| Compound | Space group | System | measured | Theory | Remark | Result |
|---|---|---|---|---|---|---|
| NaP3O8 | C2/m | - | - | MACE-MPA-0 (machine-learned potential) | - | wavenumber of the lowest-lying optical phonon at the Brillouin zone centre (negative if imaginary) -50.52 cm^-1 |
| HoMgSn | I4/mmm | - | - | r²SCAN | - | R at λ = 450 nm 44 %; R at λ = 550 nm 47 %; R at λ = 633 nm 44 %; R at λ = 650 nm 44 % |
| AuCa2Y | No. 99 | - | - | r²SCAN | - | Ca 3d partial density of states at the Fermi level per eV per Ca atom 0.49; Y 4d partial density of states at the Fermi level per eV per Y atom 0.93; Au 5d partial density of states at the Fermi level per eV per Au atom 0.079 |
| ordered CdTe0.25Se0.75 | No. 25 | - | - | a fit to the RPA's screening (on r2SCAN's bands) | - | range-separation parameter 1.16 Å⁻¹ |
| cubic zinc sulfide | - | Zn-site vacancy paired with a H interstitial defect | - | HSE06 | the host may rearrange around v_Zn–H_i(+1) | complex binding energy for (V_Zn-H_i)⁺ formed from V_Zn⁰ + H_i⁺ (positive if bound) 1.47 eV |
| B2Ca2CoFe | No. 115 | - | - | r²SCAN | - | Weiss temperature 197 K |
| Mg2CdO3 | Cc | at 600 K | - | r²SCAN | - | lattice contribution to the thermal conductivity parallel to a 8.0 W m⁻¹ K⁻¹; phonon thermal conductivity along b 6.1 W m⁻¹ K⁻¹; κ_lat (c axis) 8.2 W m⁻¹ K⁻¹ |
| MnFeCo2P2 | Pmc21 | - | - | r²SCAN | - | magnetic moment per atom 0.86 μ_B/atom |
| FLiN8Si4Sr4 | No. 104 | - | - | r²SCAN | - | Kurtz–Perry effective second-harmonic generation coefficient d_KP 0.28 pm/V; maximum SHG coefficient d for parallel pump and harmonic polarizations 0.30 pm/V; Miller δ 0.008 pm/V |
| rutile magnesium fluoride | No. 136 | - | shear modulus = 54.31 GPa (rutile, single crystal, 298 K, Hill average from single-crystal constants, ultrasonic pulse), Young's modulus = 136 GPa (surface modulus of uncoated optical substrate), Poisson's ratio = 0.27, C11 = 138 GPa (single crystal), C12 = 87 GPa (tetragonal, single crystal, 298 K), C13 = 62.9 GPa (sellaite, single crystal) | revTPSS | - | isotropic shear modulus 51.3 GPa; E (polycrystalline average) 131 GPa; ν (polycrystalline) 0.273; elastic stiffness constant C11 130 GPa; elastic stiffness constant C12 84.7 GPa; elastic stiffness constant C13 60.4 GPa |
| SrCo2Al9 | P6/mmm | neutral Sr vacancy, Sr-rich | - | r²SCAN | - | formation energy before relaxation 2.80 eV; ΔM_tot 0.0 μB |
| Ag5AuCu2 | No. 38 | - | - | MACE-MPA-0 (machine-learned potential) | - | E_f 0.04 eV/atom |
| BaCoSi2 | Pmmn | - | - | r²SCAN | - | absolute value of the nuclear quadrupole coupling constant of cobalt 27.9 MHz; maximum cobalt nuclear quadrupole resonance (NQR) frequency 5.82 MHz; main component V_zz of the EFG tensor at Si 2.25 ×10²¹ V/m²; asymmetry parameter of the electric field gradient at Si 0.49 |
| lithium niobate-type zinc metagermanate | - | CB electrons | - | r2SCAN + spin-orbit coupling | - | Seebeck coefficient α for a doping density of 1e+18/cm³ at room temperature -319 μV K⁻¹; Seebeck coefficient α for a doping density of 1e+19/cm³ at room temperature -140 μV K⁻¹; Seebeck coefficient α for a doping density of 1e+20/cm³ at room temperature -38 μV K⁻¹ |
| Al6Co5Mn (132) surface | No. 65 | - | - | r²SCAN | - | work function 4.72 eV |
| C26H24Cl2CoN4O8 | No. 2 | - | - | r2SCAN+rVV10 | - | energy separation to the next valence band of the same spin 0.04 eV; energy spacing ΔE between the α- and β-spin valence-band tops 0.21 eV |
| Sc5ZrC4 | C2/m | - | - | r²SCAN | - | volume per atom 15.7 Å³/atom |
| FLa2O4Tl | No. 12 | - | - | PBEsol | - | La-site bond length averaged over the 8 nearest neighbours 2.510 Å |
| CaCu2Zn3 | No. 191 | - | - | r²SCAN | - | mean Bader basin volume V_Bader of Ca 13.7 Å³; mean Bader basin volume V_Bader of Cu 16.0 Å³; mean Bader basin volume V_Bader of Zn 16.9 Å³ |
| BiKNaRb | No. 186 | - | - | r2SCAN+rVV10 | - | main component V_zz of the EFG tensor at Rb -1.69 ×10²¹ V/m²; asymmetry parameter of the electric field gradient at Rb 0.00; absolute value of the nuclear quadrupole coupling constant of rubidium 5.45 MHz; maximum rubidium nuclear quadrupole resonance (NQR) frequency 2.72 MHz; main component V_zz of the EFG tensor at K -0.42 ×10²¹ V/m²; asymmetry parameter of the electric field gradient at K 0.00 |
| AuPt3 | No. 166 | - | - | r²SCAN | - | average interband ε₂ between 800 and 2500 nm 53 |
| CrHgO6Te | No. 15 | - | - | HSE06 | - | calculated energy band gap 2.62 eV |
| GeO6Se2 (001) surface | No. 14 | O-terminated, with Se beneath, from the bulk band edges | - | r²SCAN | - | E_vac − E_VBM 7.38 eV |
| Ag2Ca3Zn7 | No. 166 | - | - | HISS | - | calculated energy band gap 0.00 eV |